Computed values

HSE06+D3(BJ) run on Ta4Se3S5 (space group Cm, No. 8) finished: unit cell volume = 465.3 Å³, number of formula units Z = 2
SCAN run on cubic perovskite PbSnO3 finished: unit cell volume (Z = 1) = 67.59 Å³
PET-OMat-S (machine-learned potential) run on In2GaAsSb2 (space group Pmn21, No. 31) finished: unit cell volume = 382.7 Å³, number of formula units Z = 2, volume per atom = 31.89 Å³
DFT (r2SCAN) run on scheelite-type RbOsO4 finished: unit cell volume (Z = 4) = 453.6 Å³, volume per atom = 18.90 Å³
optB86b-vdW run on Ti2Te (space group P63/mmc, No. 194) finished: unit cell volume (Z = 2) = 119.2 Å³
DFT (r2SCAN) run on MnNi2Pd3 (space group P-3m1, No. 164) finished: unit cell volume (Z = 2) = 163.1 Å³, volume per atom = 13.59 Å³
PET-OMAD-S (machine-learned potential) run on Mg2MoWSe8 (space group P2, No. 3) finished: unit cell volume = 275.5 Å³, number of formula units Z = 1
rVV10 run on CGa4Cl6O (space group R3m, No. 160) finished: unit cell volume (hexagonal axes, Z = 3) = 915.9 Å³
OFR2 run on Sc2OsAu (space group P4/mmm, No. 123) finished: unit cell volume = 70.45 Å³, number of formula units Z = 1, volume per atom = 17.61 Å³
hybrid DFT (HSE06) run on Sn3AuN (space group Pm-3m, No. 221) finished: unit cell volume (Z = 1) = 101.7 Å³, volume per atom = 20.35 Å³
r2SCAN+rVV10 run on K2PaU2S6 (space group C2/m, No. 12) finished: unit cell volume (Z = 2) = 636.2 Å³
SevenNet-l3i5 (machine-learned potential) run on tetragonal scheelite LuNbO4 finished: unit cell volume = 291.7 Å³, number of atoms in the cell = 24
DFT (PBE) run on CrAsO3 (space group Pnma) finished: unit cell volume (20 atoms) = 213.8 Å³, volume per atom = 10.69 Å³
PET-MAD-S 1.6 (machine-learned potential) run on Mg5S3Se2 (space group Immm, No. 71) finished: unit cell volume = 376.0 Å³, number of formula units Z = 2
PBE+D3(BJ) run on Bi6TeSe5 (space group P3m1, No. 156) finished: unit cell volume (Z = 1) = 358.0 Å³
PET-OMAD-S (machine-learned potential) run on ordered Sn0.1Si0.9 (space group R3m, No. 160) finished: unit cell volume (hexagonal axes, 30 atoms) = 638.4 Å³
r2SCAN+rVV10 run on SnAsTe3 (space group R3m) finished: unit cell volume (hexagonal axes) = 447.8 Å³, number of formula units Z = 3
r2SCAN+D3(BJ) run on InB5N3P3 (space group Amm2) finished: unit cell volume = 325.2 Å³, number of formula units Z = 2, volume per atom = 13.55 Å³
DFT (PBEsol) run on ZrTi2N2O (space group I4mm, No. 107) finished: unit cell volume (12 atoms) = 123.8 Å³, volume per atom = 10.31 Å³
SevenNet-0 (machine-learned potential) run on Ta2NbCN2 (space group Imm2, No. 44) finished: unit cell volume = 284.2 Å³, number of atoms in the cell = 24, volume per atom = 11.84 Å³
DFT (r2SCAN) run on AgCuZnSiTe2Se2 (space group P1, No. 1) finished: unit cell volume (8 atoms) = 202.4 Å³
rev-vdW-DF2 run on TaGaOBr4 (space group P1) finished: unit cell volume = 182.0 Å³, number of atoms in the cell = 7, volume per atom = 26.00 Å³
DFT (PBEsol) run on Na3LaAs2 (space group P-3m1, No. 164) finished: unit cell volume (6 atoms) = 141.4 Å³
OFR2 run on Nb2CrB2 (space group P4/mbm, No. 127) finished: unit cell volume = 112.8 Å³, number of formula units Z = 2, volume per atom = 11.28 Å³